## WC-type HfN
LDA results
volume of the unit cell: 22.81 Å³
number of atoms in the cell: 2